Within DFT (r2SCAN), C/N site exchange in Ti5CN4 (space group R-3m, #166) (charge: 0) is found to have an E_f (close antisite pair) of -0.23 eV.
Within DFT (r2SCAN), As/V site exchange in vanadium monoarsenide (VAs) (space group Cmcm, #63) (charge: 0) is found to have an E_f (close antisite pair) of 6.72 eV.
Ni/V site exchange in Ni(VO)2(PO4)2·4H2O (space group I4/m, #87) (charge: 0) was studied in r²SCAN+U, where its E_f (close antisite pair) equals 0.68 eV.
Within DFT (r2SCAN), Sb/Ti site exchange in titanium diantimonide (TiSb2) (space group I4/mcm, #140) (charge: 0) is found to have an E_f (close antisite pair) of 3.82 eV.
Cr and Pd on each other's sites in Ag2PdCr2S6 (space group C2/m) (charge: 0) was studied in DFT (r2SCAN), where its E_f (close antisite pair) equals 0.29 eV.